According to DFT (r2SCAN), Ca₂Pd₃Si₂ (#12) has a DOS at the Fermi level of 0.26 per eV per atom.